First-principles data

AgAuTe2 (space group P-3m1) was studied in r2SCAN+rVV10, where its unit cell volume (Z = 1) equals 98.16 Å³.
HoPt2 (space group Fd-3m) was studied in MACE-MPA-0 (a learned potential that was trained on PBE), at its own relaxed structure and not DFT's, where its unit cell volume equals 451.7 Å³ and its number of formula units Z equals 8.
Pb3CGe2 (space group P3m1) was studied in PET-OMat-S (machine-learned potential), where its unit cell volume equals 172.0 Å³ and its number of atoms in the cell equals 6.
Within DFT (LDA), TaW2 (space group Fd-3m) is found to have a unit cell volume (Z = 8) of 399.5 Å³.